DFT results

- TbRhIn (P6̄2m, hexagonal): r2SCAN meta-GGA Re(ε) at 633 nm 1.1, absorptive part ε_2 of the complex permittivity for 633 nm light 14
- CuAu₈Ge₂ (C2/m, monoclinic): r2SCAN meta-GGA Re(ε) at 633 nm -13, absorptive part ε_2 of the complex permittivity for 633 nm light 20